With r²SCAN+rVV10, we obtain for cubic SrF2(110)/cubic PbSe(100) a work of separation per unit area of 0.356 J m⁻², a minimum distance across the interface d_min of 2.76 angstrom and an interface dipole potential step ΔV of -0.859 eV.
With r²SCAN+rVV10, we obtain for hexagonal Ti2AlC(0001)/monoclinic HfZrO4(001) [ferroelectric hafnia (100)] (remark: this method failed a lab check: work of separation) a work of separation per unit area of 3.41 J m⁻².
Calculations on cubic ZrN(100)/cubic LaCd(110) with r²SCAN+rVV10 yield a work of separation per unit area of 1.83 J m⁻², a minimum distance across the interface d_min of 2.50 angstrom and a work function difference (film minus the substrate) of -1.06 eV.
With r²SCAN+rVV10, we obtain for fcc Pd(100)/cubic PbTiO3(100) (remark: this method failed a lab check: work of separation) a work of separation per unit area of 1.80 J m⁻².
Calculations on Pnma LaScO3(100) on F-43m GaAs(110) with r²SCAN+rVV10 yield a work of separation per unit area of 1.33 J m⁻², a minimum distance across the interface d_min of 1.91 angstrom and an interface dipole potential step ΔV of -1.42 eV.
With r²SCAN+rVV10, we obtain for Pnma BaI2(100) on C2/c BiVO4(010) a work of separation per unit area of 0.370 J m⁻², a minimum distance across the interface d_min of 2.94 angstrom and an interface dipole potential step ΔV of 0.287 eV.
With r²SCAN+rVV10, we obtain for cubic SrTiO3(100)/rhombohedral NaYS2(10-14) a work of separation per unit area of 1.73 J m⁻², a minimum distance across the interface d_min of 2.40 angstrom and an interface dipole potential step ΔV of -0.354 eV.
With r²SCAN+rVV10, we obtain for rhombohedral ScAlCO(01-12)/cubic Bi4Si3O12(100) a work of separation per unit area of 1.15 J m⁻², a minimum distance across the interface d_min of 1.79 angstrom and an interface dipole potential step ΔV of -1.04 eV.
With r²SCAN+rVV10, we obtain for bcc W(111)/cubic TiRu(111), fit 3 a work of separation per unit area of 7.31 J m⁻², a minimum distance across the interface d_min of 2.67 angstrom and a work function difference (film minus the substrate) of 0.0719 eV.
With r²SCAN+rVV10, we obtain for hexagonal Mg(0001)/cubic RuAl(111), fit 2 a work of separation per unit area of 3.34 J m⁻², a minimum distance across the interface d_min of 2.52 angstrom and a work function difference (film minus the substrate) of -0.625 eV.
Calculations on orthorhombic NiGe(001)/cubic CdTe(100) with r²SCAN+rVV10 (remark: this method failed a lab check: work of separation) yield a work of separation per unit area of 1.13 J m⁻².
With r²SCAN+rVV10, we obtain for Pnma Co2Si(001) on R3m InSe(0001) (remark: this method failed a lab check: work of separation) a work of separation per unit area of 1.05 J m⁻².